monoclinic AsI2SbTe2 (No. 8) by G0W0 with spin-orbit coupling -> computed band gap 1.11 eV
rhombohedral Cd2CrGa3O8 (No. 166) by r2SCAN+U -> energy of formation -1.99 eV per atom